## Ag2 Al1 La1 Mg1 in I-4m2, in the MgLaCu2Al lattice
HSE06 results
DOS near EF (about ±0.2 eV): 0.612 states/eV per atom

## RbFe2F6 in Pnma
r²SCAN+U results
rms displacement u_rms of F along [100] at T = 298 K: 0.135 Å
rms displacement of F along the b axis at 298 K: 0.129 Å
root mean square atomic displacement (F, ∥ c, 298 K): 0.127 Å

## LaZrPd2Ge2 in P-3m1
PBEsol results
lowest zone-centre optic mode frequency (negative when imaginary): 46.86 1/cm

## Ag1 Bi2 Pd9 in P4/mmm
r2SCAN results
bare plasma frequency ωpl: 2.73 eV
√⟨v_F²⟩: 2.85 ×10⁵ m/s
ρλ: 22.5 ×10⁻¹⁶ Ω m²
lowest free-carrier plasma energy: 2.65 eV
largest principal plasma frequency: 2.77 eV
ρ0λ along the best axis: 21.8 ×10⁻¹⁶ Ω m²